Simulation summary

- GaRhLi2 in F-43m, +2.4% biaxial strain parallel to (001): r²SCAN (remark: doubtful) energy difference ΔE with respect to the unstrained lattice 5.099 meV atom⁻¹
- SnSeTe, 2D form, both in-plane lattice constants changed by +1%: DFT-LDA energy difference ΔE with respect to the unstrained lattice 0.552 meV atom⁻¹, mean in-plane 2D stress (positive = tensile) 0.665 N/m
- PdSrO3 in C2/m, +1% biaxial strain parallel to (010): PET-OMAD-S (machine-learned potential) energy difference ΔE with respect to the unstrained lattice 1.871 meV atom⁻¹, mean in-plane normal stress in the tension-positive convention 2.154 GPa
- Mg4K2Cs2SbAs3 in I4mm, (001) in-plane biaxial strain of +1.5%, no out-of-plane cell relaxation: PET-OMAD-S (machine-learned potential) energy difference ΔE with respect to the unstrained lattice 2.519 meV atom⁻¹, mean in-plane normal stress in the tension-positive convention 0.862 GPa
- Ba4BiI5 in Immm, +1.12% shear strain between [010] and [001]: PET-OMat-S+D3(BJ) (machine-learned potential) energy difference ΔE with respect to the unstrained lattice 0.080 meV atom⁻¹, shear component of the stress tensor 0.046 GPa
- wurtzite CdSe, uniaxial [11-20] strain of -2.25%: GGA-PBEsol energy difference ΔE with respect to the unstrained lattice 2.022 meV atom⁻¹, uniaxial tensile stress (negative in compression) -0.979 GPa
- hexagonal La2O3, shear strain of +1.8% between the [1-100] and [0001] directions: GGA-PBEsol energy difference ΔE with respect to the unstrained lattice 1.051 meV atom⁻¹, shear component of the stress tensor 1.183 GPa
- In2O3 in C2/m, +3% biaxial strain parallel to (001): r²SCAN energy difference ΔE with respect to the unstrained lattice 8.900 meV atom⁻¹, mean in-plane normal stress in the tension-positive convention 3.530 GPa
- NbNaO3 in P4mm, shear strain of +5.4% between the [001] and [110] directions: GGA-PBEsol energy difference ΔE with respect to the unstrained lattice 5.610 meV atom⁻¹, shear component of the stress tensor 3.081 GPa
- CdGa4As4Se in R3m, +1% uniaxial strain along [11-20]: GGA-PBEsol energy difference ΔE with respect to the unstrained lattice 0.612 meV atom⁻¹, uniaxial tensile stress (negative in compression) 0.924 GPa
- WRb3O3F3 in R3, shear strain of +4.5% between the [1-100] and [11-20] directions: PET-MAD-S 1.6 (machine-learned potential) energy difference ΔE with respect to the unstrained lattice 1.236 meV atom⁻¹, shear component of the stress tensor 0.491 GPa
- PtS in P4_2/mmc, uniaxial [100] strain of -1.5%: revTPSS energy difference ΔE with respect to the unstrained lattice 1.814 meV atom⁻¹, uniaxial tensile stress (negative in compression) -2.055 GPa